First-principles data

Within PET-OMat-S (machine-learned potential), YPtGe3 (space group I4mm) is found to have a volume of the unit cell of 198.8 Å³ and a number of atoms in the cell of 10.

Within DFT (PBEsol), ilmenite LiNbO3 is found to have a volume of the unit cell (hexagonal axes, 30 atoms) of 331.3 Å³.

Within DFT (r2SCAN), RbNaMgBr3Cl (space group Pmc21) is found to have a conventional cell volume of 791.8 Å³ and a number of atoms in the cell of 28.

Within DFT (PBEsol), Nb10PtAu (space group P-1) is found to have a cell volume of 207.3 Å³, a number of formula units Z of 1 and a volume per atom of 17.28 Å³.

Within PET-OMat-S (machine-learned potential), Pb2CdS2Se (space group P-3m1) is found to have a cell volume of 154.5 Å³ and a number of atoms in the cell of 6.

Within DFT (LDA), KOsF6 (space group R-3) is found to have a volume of the conventional unit cell (hexagonal axes) of 316.2 Å³ and a number of atoms in the cell of 24.

Ca2BeSi3N6 (space group P1) was studied in DFT (PBE), where its cell volume (12 atoms) equals 131.9 Å³ and its volume per atom equals 10.99 Å³.

FePt2Ni (space group P-6m2) was studied in EAM (force field), where its volume of the conventional unit cell equals 49.88 Å³, its number of atoms in the cell equals 4 and its volume per atom equals 12.47 Å³.

Ca2TaHfO6 (space group R3) was studied in MACE-MPA-0 (machine-learned potential), where its unit cell volume (hexagonal axes, 30 atoms) equals 391.4 Å³.

Cs2AgNbSe4 (space group Fddd) was studied in r²SCAN+rVV10, where its unit-cell volume equals 2187 Å³ and its number of atoms in the cell equals 64.

Pb2SnSeTe2 (space group P3m1) was studied in hybrid DFT (HSE06), where its unit cell volume equals 191.9 Å³ and its number of atoms in the cell equals 6.

Within r²SCAN+D4, AsCl6 (space group C2/m) is found to have a cell volume V of 826.6 Å³ and a number of formula units Z of 4.

CdHg2Zn2Te5 (space group R3m) was studied in hybrid DFT (HSE06), where its volume of the conventional unit cell (hexagonal axes) equals 982.7 Å³, its number of formula units Z equals 3 and its volume per atom equals 32.76 Å³.

Mn2Ga (space group Pnma) was studied in DFT (r2SCAN), where its unit-cell volume (Z = 4) equals 172.8 Å³.

Li2BaGeSTeSe2 (space group Cm) was studied in MACE-MPA-0 (machine-learned potential), where its unit cell volume (16 atoms) equals 435.3 Å³.

Within PET-OMat-S (machine-learned potential), Na6ZnSe2S2 (space group Cmc21) is found to have a cell volume of 1032 Å³, a number of formula units Z of 4 and a volume per atom of 23.45 Å³.